Task: estimate the SCAN result for HfTi2S3 (P-62c).
Answer: density of states within about 0.4 eV of the Fermi energy 0.211 states/eV per atom

Task: estimate the HSE06 result for WMoIrCo (Pmmm) (on the lattice of WMoIrPt) (remark: without LO-TO splitting).
Answer: highest Γ-point phonon frequency 236 cm-1

Q: What does r2SCAN+U+rVV10 give for C2H6MnO6S (Fddd)?
A: The number of 2p electrons per oxygen atom in filled states is 4.9, the occupied O 2p band center relative to the valence band maximum is -4.20 eV, the number of 3p electrons per sulfur atom in filled states is 1.2 and the occupied S 3p band center relative to the valence band maximum is -7.18 eV.

Task: estimate the r2SCAN result for Ca2LaCu9 (R-3m) (remark: metallic, and in good metals electrons carry most of the heat).
Answer: bulk/shear modulus ratio 2.91, longitudinal wave speed c_L 4.31 km/s, v_t 2.09 km/s, average speed of sound 2.35 km/s, Debye temperature (Θ_D) 277 K and minimum lattice thermal conductivity κ_min 0.74 W/m-K

Q: What does r2SCAN+rVV10 with HSE06 band edges give for 1L-WS2/1L-MoSi2N4 (remark: this method failed a lab check: barrier for holes)?
A: The VBO (MoSi2N4 relative to WS2) is -0.136 eV.

Q: What does r2SCAN give for the (010) surface of Ti2Mn2FeAl (Cmcm)?
A: The work function Φ is 4.14 eV.

Task: estimate the r2SCAN-L result for CSe2 (P42/mnm) (at 4 GPa).
Answer: computed band gap E_g 1.48 eV

Task: estimate the r2SCAN+SOC result for n-type conduction in HgCd4Se5 (R3m) (remark: The undoped crystal's own electrons and holes change the coefficient by 10 μV/K or more up to 10¹⁸ per cm³ at 900 K, and the second set's often at heavier doping and lower temperature too. Those values hang on the gap, and on giving electrons and holes the same relaxation time. r2SCAN usually makes a gap too narrow. HSE06 gives these bands a gap of 0.86 eV).
Answer: thermoelectric power at 300 K and a carrier density of 1e+18 cm⁻³ -156 uV/K and thermoelectric power at 300 K and a carrier density of 1e+19 cm⁻³ -51 uV/K

Task: estimate the r2SCAN result for YAg2Ga2 (I4/mmm).
Answer: L* (CIELAB colour) 76, a* 9, CIELAB b* 8 and C* value in CIELAB color space 12

Q: What does r2SCAN+rVV10 give for ZrTeSe4 (P2/m) (at 300 K)?
A: The median MFP of heat-carrying phonons is 46 nm, the median v_g of heat-carrying phonons is 2.3 km/s and the median lifetime of the phonons responsible for heat conduction is 23 ps.

Task: estimate the r2SCAN+rVV10 result for SrBiS2F (P4/nmm).
Answer: V_zz(Sr) 3.41 ×10²¹ V/m², Sr quadrupolar asymmetry parameter η_Q 0.00, absolute value of eQV_zz/h at the strontium nucleus 25.2 MHz, highest nuclear quadrupole resonance frequency of strontium 4.20 MHz, V_zz(Bi) -62.2 ×10²¹ V/m² and Bi quadrupolar asymmetry parameter η_Q 0.00

Task: estimate the r2SCAN result for Sm2RhCu (P21/m).
Answer: bulk modulus K 78 GPa

Task: estimate the r2SCAN result for Ca2Au (C2/m).
Answer: imaginary part of the interband dielectric function at 0.5 eV 58, imaginary part of the interband dielectric function at 0.75 eV 51, imaginary part of the interband dielectric function at 1 eV 29, imaginary part of the interband dielectric function at 1.25 eV 18, imaginary part of the interband dielectric function at 1.5 eV 12 and imaginary part of the interband dielectric function at 2 eV 6.1

Q: What does r2SCAN give for CrNi9Sb2 (P4/mmm)?
A: The average Bader charge of Cr is 0.85 e, the average Bader charge of Ni is -0.17 e and the average Bader charge of Sb is 0.32 e.

Q: What does r2SCAN with HSE06 band edges give for indium incorporated on the cadmium sublattice (In_{Cd}) in cadmium germanium nitride (I-42d) (in equilibrium with the phases into which the crystal would decompose)?
A: The charge-state +1 formation energy (E_F at the VB maximum) is -2.08 eV and the charge-state 0 formation energy (E_F at the VB maximum) is -0.07 eV.

Task: estimate the DD-RSH-CAM result for barium incorporated on the rubidium sublattice (Ba_{Rb}) in Rb5LiO2Te (P4/mmm) (site 4i at 0 0.5 0.26).
Answer: (+1/0) CTL above the VBM 3.50 eV and (+1/0) CTL below the CBM 0.10 eV

Task: estimate the r2SCAN result for FeNi5Cu2 (I4/mmm).
Answer: C11 273 GPa, C12 154 GPa, C13 170 GPa, C33 258 GPa, C44 134 GPa and C66 119 GPa

Q: What does r2SCAN give for a neutral oxygen-site vacancy (V_{O}) in dibarium trisilicate (P21/c) (site 4e at 0.5 0.65 0.71, O-rich)?
A: The unrelaxed defect formation energy is 6.64 eV and the variation of the total magnetic moment is 0.0 μB.

Task: estimate the r2SCAN+rVV10 result for P4/mmm MnAl(001) on P-4m2 HgCdTe2(001) [zincblende (100)] (remark: this method failed a lab check: work of separation).
Answer: work of separation 1.59 J m-2

Q: What does r2SCAN give for Na4ThNp3S8 (R-3m)?
A: The computed band gap E_g is 0.00 eV.

Task: estimate the r2SCAN+rVV10 result for Fm-3m Pb(111) on C2/m MnPS3(001) (remark: this method failed a lab check: work of separation).
Answer: work of separation 0.341 J m-2

Q: What does r2SCAN give for Sc3IrO (Cmcm)?
A: The atomic volume is 16.1 Å³ per atom.

Task: estimate the r2SCAN+rVV10 result for K6InTe4Cl (P63mc) (at 300 K).
Answer: median MFP of heat-carrying phonons 15 nm, median v_g of heat-carrying phonons 1.5 km/s and median lifetime of the phonons responsible for heat conduction 8.1 ps

Q: What does r2SCAN give for W3MnB3 (Cmcm)?
A: The ħω_p is 3.72 eV, the v_F,rms is 3.58 ×10⁵ m/s, the ρλ is 14.1 ×10⁻¹⁶ Ω m², the lowest plasma frequency ω_p is 3.63 eV, the maximum plasma energy ħω_p is 3.84 eV and the electrical resistivity times electron mean free path (ρ·λ) for transport along the best axis is 12.9 ×10⁻¹⁶ Ω m².

Q: What does r2SCAN give for HfPTe (Immm)?
A: The ρλ product along the least favorable axis is 214 ×10⁻¹⁶ Ω m².

Task: estimate the r2SCAN result for LiInRh4O8 (F-43m).
Answer: highest longitudinal piezoelectric constant e 0.28 C/m2, largest longitudinal piezoelectric charge coefficient 2.4 pC/N, max. piezo charge constant d (shear mode) 4.2 pC/N, absolute value of the hydrostatic piezoelectric charge coefficient 0.0 pC/N, largest longitudinal piezoelectric voltage constant 24.9 mV m/N and maximum k_t² 0.3 %

Task: estimate the r2SCAN result for W2MnB2 (P4/mbm).
Answer: number of 5d electrons per tungsten atom in filled states 5.0, occupied W 5d band centre relative to E_F -3.96 eV, number of 3d electrons per manganese atom in filled states 5.7, occupied Mn 3d band centre relative to E_F -2.68 eV, number of 2p electrons per boron atom in filled states 2.6 and occupied B 2p band centre relative to E_F -5.23 eV

Task: estimate the HSE06+SOC result for n-type conduction in La4Ti3O12 (R-3).
Answer: highest power factor normalised by the relaxation time at 300 K 27 ×10¹⁰ W/(m K² s), highest power factor normalised by the relaxation time at 600 K 43 ×10¹⁰ W/(m K² s) and highest power factor normalised by the relaxation time at 900 K 47 ×10¹⁰ W/(m K² s)

Q: What does BEEF-vdW give for AgSnGaF6 (P3) (-1.5% biaxial strain in the (0001) plane)?
A: The computed band gap E_g is 3.61 eV.

Q: What does r2SCAN+D3(BJ) give for a (0 0 1) slab of Ti2AlO5 (Cmcm) (9.7 Å film)?
A: The surface formation energy is 1.84 J m-2.

Task: estimate the HSE06 result for La2S3 (R-3c).
Answer: computed direct band gap 3.70 eV and bandgap calculated with spin–orbit coupling (SOC) 3.65 eV
Experiment gives La2S3 (phase not stated) a band gap of 2.8 eV. Experiment gives La2S3 (γ, Th3P4-defect structure, I-43d) an optical gap of 2.9 eV.

Q: What does r2SCAN give for NbB3 (R-3m)?
A: The crystal density is 5.244 g/cc, the average nearest-neighbor distance ⟨d_NN⟩ is 1.895 angstrom, the lattice parameter a is 5.255 angstrom, the cell parameter along the c axis is 9.958 angstrom and the average distance from the Nb site to its 12 nearest neighbors is 2.415 angstrom.